Crystal; Symmetry; System; Functional; Remark; Result
Cu₂GaHf₂; P4/mbm; -; r2SCAN; -; "absolute value of eQV_zz/h at the copper nucleus 13.3 MHz; highest ν_NQR(Cu) 7.64 MHz; principal component of the electric field gradient at the gallium site 3.73 ×10²¹ V/m²; asymmetry parameter of the electric field gradient at Ga 0.00; absolute value of eQV_zz/h at the gallium nucleus 15.4 MHz; highest ν_NQR(Ga) 7.72 MHz"
monoclinic Cu₂GeS₃; Cc; (11-1) slab, top layer CuGe, then 2 S and CuGe, from the bulk band edges; HSE06; -; valence band maximum below the vacuum level 5.16 eV
CdCu₂GeS₂Se₂; C2; -; r2SCAN; -; lattice contribution to the thermal conductivity at 300 K, maximized over direction (Boltzmann equation, r2SCAN functional) 3.96 W m⁻¹ K⁻¹
BKMgO₃; P2₁3; -; r2SCAN; -; "stiffness matrix element C11 91.9 GPa; stiffness matrix element C12 47.3 GPa; stiffness matrix element C44 28.9 GPa"
Au₃NbS₂SeTe; Cm; -; PET-OMat-S+D3(BJ) (machine-learned potential); -; "polycrystalline transverse sound velocity 1.582 km/s; elastic Debye temperature θD 176.0 K"
PdPt₆Rh₅; Immm; -; r2SCAN; -; mean atomic volume 14.7 Å³/atom
Fe₄Ir₃Rh; Pmmm; -; HSE06; -; theoretical VBM–CBM gap 0.00 eV
BiCeRb₂Se₄; P2/m; -; r2SCAN+rVV10; -; "conduction-band effective mass along b 0.19 m_0; me* (6° from a*) 0.65 m_0; electron effective mass at 6° from the c axis 1.5 m_0"
CrFe₆Mn; R-3m; -; r2SCAN; metallic, and in good metals electrons carry most of the heat; "Debye temperature 419 K; minimum phonon thermal conductivity 1.2 W m⁻¹ K⁻¹"
ordered Ir₂Ge₀.₅Si₀.₅; P4/mmm; constrained to the Ni₄GeSi lattice; MACE-MPA-0 (machine-learned potential); doubtful: it relaxed to a cell whose proportions differ from the given one's by over 8%; lowest q = 0 optical phonon frequency ν_opt (minus sign if imaginary) 130.4 cm-1
Li8TaNb7O24; R3; -; r2SCAN; -; bulk modulus K 119 GPa
HfO₂; C2/m; -; r2SCAN; -; stiffness matrix element C46 -6.6 GPa
I4/mmm MoSi2(001) on I4/mmm Ba2ZnN2(001); -; -; r2SCAN+rVV10; -; "shortest interatomic distance across the interface 3.26 Å; interfacial dipole energy 2.89 eV"
Nb₂O₂₃Rb₄Si₈; P-1; -; r2SCAN; without LO-TO splitting; maximum zone-center phonon frequency (no LO-TO splitting) 1165 cm-1
LaSi₂/GaP(001) Schottky contact; -; -; r2SCAN; -; γ_int 0.153 J m⁻²
HfPd₂Sb; P4/mmm; -; r2SCAN; -; DOS at EF 0.30 per eV per atom
AgInTe₄Zn₂; I-42m; n-type conduction; HSE06 + spin-orbit coupling; -; "thermopower S with 1e+18 carriers/cm³ at 900 K -366 μV K⁻¹; thermopower S with 1e+19 carriers/cm³ at 900 K -186 μV K⁻¹; thermopower S with 1e+20 carriers/cm³ at 900 K -98 μV K⁻¹"
Br₂Zn; I4₁/acd; native Br interstitial (Brᵢ); r2SCAN+rVV10 with HSE06 band edges; -; "charge-state transition level (0/1+) referenced to the VBM 1.83 eV; charge-state transition level (0/1+) under the CBM 2.68 eV; charge-state transition level (1-/0) referenced to the VBM 2.12 eV; charge-state transition level (1-/0) under the CBM 2.39 eV"
orthorhombic As₂O₅; -; -; HSE06; -; theoretical VBM–CBM gap 3.77 eV
Bi₂ClO₄Sm; P4/mmm; -; r2SCAN; -; "principal component of the electric field gradient at the bismuth site -23.4 ×10²¹ V/m²; asymmetry parameter of the electric field gradient at Bi 0.00; absolute value of eQV_zz/h at the bismuth nucleus 239 MHz; highest ν_NQR(Bi) 39.8 MHz; principal component of the electric field gradient at the oxygen site 7.14 ×10²¹ V/m²; asymmetry parameter of the electric field gradient at O 0.93"
IrLaSi₃; I4mm; -; PBEsol; -; lowest q = 0 optical phonon frequency ν_opt (minus sign if imaginary) 115.7 cm-1
HfTiBi4; I422; -; r2SCAN+rVV10; -; "avg. Bader vol. (Hf) 16.7 Å³; avg. Bader vol. (Ti) 13.3 Å³; avg. Bader vol. (Bi) 29.9 Å³"
MgO₄S; Cmcm; Cu on the Mg site (Cu_Mg); r2SCAN with HSE06 band edges; -; "charge-state transition level (0/1+) referenced to the VBM 0.97 eV; charge-state transition level (0/1+) under the CBM 6.82 eV; charge-state transition level (1-/0) referenced to the VBM 3.95 eV; charge-state transition level (1-/0) under the CBM 3.84 eV"
O₃₀Ti₇W₆; P1; -; r2SCAN+U; -; spontaneous magnetization 0.011 T
HgS; P6₃/m; -; HSE06 + spin-orbit coupling; -; "thermoelectric power of the undoped crystal at 600 K with density-of-states scattering -559 μV K⁻¹; thermoelectric power of the undoped crystal at 900 K with density-of-states scattering -386 μV K⁻¹"
AgZn₅Zr₄; P4/mmm; -; r2SCAN; -; "4d orbital population per Zr atom (occupied states) 3.5; occupied Zr 4d band center relative to the Fermi level -1.82 eV; 4d orbital population per Ag atom (occupied states) 9.8; occupied Ag 4d band center relative to the Fermi level -5.41 eV; 3d orbital population per Zn atom (occupied states) 9.9; occupied Zn 3d band center relative to the Fermi level -7.50 eV"
tetragonal PtS(110)/cubic CoCr₂O₄(111); -; -; r2SCAN+rVV10 with HSE06 band edges; -; "valence band offset Ev(film) − Ev(substrate) 0.80 eV; conduction band offset Ec(film) − Ec(substrate) -1.48 eV"
Nb₂S₆W; C2/m; -; r2SCAN+rVV10; -; "shortest Nb–S distance 2.38 Å; shortest W–S distance 2.45 Å"
Al₄CuMo₃; P4/mmm; -; PET-OMAD-S (machine-learned potential); -; "GH 43.27 GPa; Young's modulus E in the Hill approximation 119.8 GPa; elastic constant C11 207.3 GPa; elastic constant C12 200.2 GPa; elastic constant C13 121.3 GPa; elastic constant C33 250.8 GPa"
As₂BaO₆; C2/c; vacancy on the O sublattice (V_O), 8f lattice site located at 0.18, 0.38, 0.04; r2SCAN with HSE06 band edges; further charges may be stable; "charge-state transition level (0/2+) referenced to the VBM 2.27 eV; charge-state transition level (0/2+) under the CBM 2.73 eV"
AsSSc; Pnma; (001) slab, top layer Sc, then S; r2SCAN; -; direction-averaged surface stress (tensile positive) -2.5 N/m
N₂ScY; R-3m; hole-type charge carriers; r2SCAN + spin-orbit coupling; The undoped crystal's own electrons and holes change the coefficient by 10 μV/K or more up to 10¹⁹ per cm³ at 600 K and up to 10¹⁹ at 900 K, and the second set's often at heavier doping and lower temperature too. Those values, of which some even have their sign reversed, hang on the gap, and on giving electrons and holes the same relaxation time. r2SCAN usually makes a gap too narrow. HSE06 gives these bands a gap of 0.94 eV; "thermopower S with 1e+18 carriers/cm³ at 900 K -100 μV K⁻¹; thermopower S with 1e+19 carriers/cm³ at 900 K 104 μV K⁻¹; thermopower S with 1e+20 carriers/cm³ at 900 K 263 μV K⁻¹; thermopower S with 1e+21 carriers/cm³ at 900 K 115 μV K⁻¹"